DFT results

HISS+SOC gives AuSnSb in F-43m a cell volume (12 atoms) of 308.5 Å³ and a volume per atom of 25.70 Å³.

SevenNet-l3i5 (machine-learned potential) gives TeSe3 in Im-3m a cell volume of 197.8 Å³ and a number of formula units Z of 2.

DFT-r2SCAN predicts that IrNb4Rh3 in Pmmm has a cell volume of 125.5 Å³ and a number of atoms in the cell of 8.

rev-vdW-DF2 predicts that AlB2GaN4 in Pmm2 has a cell volume of 81.78 Å³ and a number of formula units Z of 1.

DFT (LDA) predicts that AgHfPdSn in F-43m has a cell volume of 281.1 Å³, a number of formula units Z of 4 and a volume per atom of 17.57 Å³.

DFT (LDA) predicts that InNaSc2Se4 in P2/m has a cell volume of 180.5 Å³, a number of atoms in the cell of 8 and a volume per atom of 22.56 Å³.

DFT-r2SCAN predicts that KRb3I4 in Cmmm has a cell volume of 787.7 Å³ and a number of formula units Z of 2.

GFN1-xTB (tight binding) gives CSi3 in C2/m a cell volume (16 atoms) of 260.7 Å³.

DFT-PBEsol predicts that CrPbSi in C2 has a cell volume of 335.5 Å³, a number of formula units Z of 6 and a volume per atom of 18.64 Å³.

DFT (LDA) gives PtGa in P213 a cell volume (8 atoms) of 115.1 Å³.

r²SCAN+rVV10 predicts that Ge4(CO3)Br6·H2O in P21/m has a cell volume (Z = 2) of 672.5 Å³ and a volume per atom of 19.78 Å³.

DFT-r2SCAN gives Ni12P7Y2 in P-3 a cell volume (Z = 1) of 257.9 Å³ and a volume per atom of 12.28 Å³.

DFT-r2SCAN predicts that La2Mg2Y3 in Cmmm has a cell volume (Z = 2) of 443.0 Å³.

DFT-PBEsol predicts that Nb6GePt in Pm-3 has a cell volume (8 atoms) of 134.2 Å³.

r²SCAN+rVV10 predicts that Cs2I6V in I4/mmm has a cell volume (Z = 2) of 728.5 Å³ and a volume per atom of 40.47 Å³.

DFT-HSE06 gives AsNO in I212121 a cell volume of 181.9 Å³ and a number of atoms in the cell of 12.

DFT-r2SCAN gives Ba2O5Sc2 in C2/m a cell volume of 297.7 Å³, a number of atoms in the cell of 18 and a volume per atom of 16.54 Å³.

DFT-r2SCAN predicts that Co2LaMgP2 in P-3m1 has a cell volume (Z = 1) of 93.80 Å³.

DFT-r2SCAN predicts that Cu3Ga3Pd in P63/m has a cell volume (14 atoms) of 188.7 Å³ and a volume per atom of 13.48 Å³.

DFT (LDA) predicts that Ge2SiSn in Cm has a cell volume (24 atoms) of 581.7 Å³.

MACE-MPA-0 (machine-learned potential) predicts that RuCo4Ni in Amm2 has a cell volume of 137.9 Å³, a number of formula units Z of 2 and a volume per atom of 11.49 Å³.

PET-OMat-S (machine-learned potential) gives CoMnNiPt in Pmmm a cell volume of 50.08 Å³ and a number of atoms in the cell of 4.

DFT (LDA) gives NbSe2H in R3m a cell volume (hexagonal axes, 12 atoms) of 192.7 Å³.

DFT-r2SCAN gives Pb3Se5Sn2 in R-3m a cell volume (hexagonal axes, 30 atoms) of 857.7 Å³.

DFT-r2SCAN predicts that Hf3Sn in I4/mmm has a cell volume (Z = 2) of 174.1 Å³.

r²SCAN+U predicts that VTeCl6 in P-31m has a cell volume (8 atoms) of 234.3 Å³ and a volume per atom of 29.29 Å³.

DFT-PBEsol gives BaI4 in P-1 a cell volume of 449.4 Å³ and a number of formula units Z of 2.

DFT-r2SCAN gives O3SrTi in R-3c a cell volume (hexagonal axes, 30 atoms) of 357.5 Å³ and a volume per atom of 11.92 Å³.

DFT-PBEsol predicts that Nb5S6Ta in P-31m has a cell volume (12 atoms) of 181.1 Å³.

MACE-MPA-0 (machine-learned potential) predicts that AlMnTe in F-43m (remark: not the ground state) has a cell volume (Z = 4) of 270.8 Å³ and a volume per atom of 22.57 Å³.

DFT-PBEsol gives BaO6SrZr2 in Imm2 a cell volume of 282.9 Å³ and a number of formula units Z of 2.

DFT (LDA) predicts that HfSiC2 in P63mc has a cell volume of 101.7 Å³ and a number of formula units Z of 2.